| Compound | Symmetry | Functional | Result |
|---|---|---|---|
| rhombohedral strontium metasilicate | R-3 | LC-ωPBE+SOC | volume of the conventional unit cell (hexagonal axes, 30 atoms) 346.2 Å³ |
| Cs5AgO2Te | P4/mmm | PBEsol | volume of the conventional unit cell 338.3 Å³; number of atoms in the cell 9; volume per atom 37.59 Å³ |
| orthorhombic CsZnTlF4 | Fmm2 | PBEsol | volume of the conventional unit cell (28 atoms) 503.5 Å³; volume per atom 17.98 Å³ |
| trigonal Cs2MgCrH6 | P-3m1 | r2SCAN | volume of the conventional unit cell 175.7 Å³; number of atoms in the cell 10 |